{"compound": "Rb2CN2", "space_group": "C2/m, #12", "method": "rev-vdW-DF2", "total magnetic moment per atom [Bohr magnetons per atom]": 0.00}
{"compound": "MnFe2Si", "space_group": "Fm-3m, #225", "system": "+1.5% biaxial strain in the (001) plane", "method": "MACE-MPA-0 (machine-learned potential)", "E_strain [meV per atom]": 4.312, "average in-plane stress (tensile positive) [GPa]": 4.197}
{"compound": "tetragonal CsAuBr3 perovskite", "method": "r2SCAN+rVV10 and r2SCAN", "frequency of the strongest IR mode [cm-1]": 59, "intensity of the strongest IR band [km/mol]": 52.3, "infrared intensity sum [km/mol]": 199, "highest polar LO phonon frequency [cm-1]": 240}
{"compound": "MoWFe2Pt4", "space_group": "P4/mmm, #123", "system": "1 + 1 superlattice", "method": "DFT (LDA)", "ΔEf [eV atom⁻¹]": -0.24}